Calculated properties

Task: estimate the DFT-r2SCAN result for NbSb3O8 (Pc).
Answer: shear modulus of elasticity 64.8 GPa, Young's modulus of elasticity 157 GPa, Poisson's ratio 0.21, volumetric mass density 6.08 g/cc, bulk modulus B 90.3 GPa and elastic anisotropy index Aᵁ 0.67

Q: What does r2SCAN+rVV10 give for Ti₅Te₈ (#12)?
A: The shear modulus of elasticity is 35.2 GPa, the Young's modulus of elasticity is 85.8 GPa, the Poisson's ratio is 0.22, the volumetric mass density is 6.26 g/cc, the bulk modulus B is 51.0 GPa and the elastic anisotropy index Aᵁ is 0.30.

Q: What does DFT-r2SCAN give for RuRh (Pmma)?
A: The shear modulus of elasticity is 141 GPa and the Young's modulus of elasticity is 368 GPa.

Q: What does r2SCAN+rVV10 give for CdCr₂Se₄ spinel?
A: The shear modulus of elasticity is 27 GPa and the Young's modulus of elasticity is 73 GPa.

Task: estimate the DFT-r2SCAN result for Sr₄Mg₆F₁₉ (#197).
Answer: shear modulus of elasticity 30.9 GPa, Young's modulus of elasticity 77.5 GPa, Poisson's ratio 0.25, volumetric mass density 3.71 g/cc, bulk modulus B 52.1 GPa and elastic anisotropy index Aᵁ 0.22

Q: What does DFT-r2SCAN give for Ni₆InTe₂ (#107)?
A: The shear modulus of elasticity is 52.5 GPa, the Young's modulus of elasticity is 137 GPa, the Poisson's ratio is 0.31, the volumetric mass density is 8.81 g/cc, the bulk modulus B is 119 GPa and the elastic anisotropy index Aᵁ is 0.23.

Q: What does DFT-r2SCAN give for AgRhF₄ (#14)?
A: The shear modulus of elasticity is 24.2 GPa, the Young's modulus of elasticity is 64.6 GPa, the Poisson's ratio is 0.33, the volumetric mass density is 6.05 g/cc, the bulk modulus B is 57.3 GPa and the elastic anisotropy index Aᵁ is 2.4.

Task: estimate the DFT-r2SCAN result for LaNiZr2N4 (Cmcm).
Answer: shear modulus of elasticity 118 GPa, Young's modulus of elasticity 297 GPa, Poisson's ratio 0.26, volumetric mass density 7.10 g/cc, bulk modulus B 204 GPa and elastic anisotropy index Aᵁ 0.09